Simulation summary

[r²SCAN+rVV10] Ba2MnAlS5 (space group Cmc21): formation enthalpy = -1.70 eV per atom
[r²SCAN+rVV10] ZrCe3Tl3Se8 (space group R-3m): energy separation to the next valence band of the same spin = 0.00 eV, splitting between the highest spin-up and highest spin-down valence states = 0.66 eV
[HSE06 hybrid DFT] ferroelectric LiNbO3 (space group R3c), interstitial Li (remark: further charges may be stable): zero-phonon line for hole capture in charge state 0 = 4.42 eV, relaxation energy for hole capture in charge state 0 = 0.65 eV, mean phonon energy ħω for hole capture at q = 0 = 86 meV, Huang–Rhys factor S (lower bound, hole capture, q = 0) = 7.5, ΔEb (classical, nonradiative hole capture, q = 0) = 5.51 eV, Eem (radiative h⁺ capture, initial charge 0) = 3.78 eV
[r²SCAN+U] CeAcB2O6 (space group C2/c): energy above the convex hull = 21 meV/atom, mass density = 6.01 g/cm3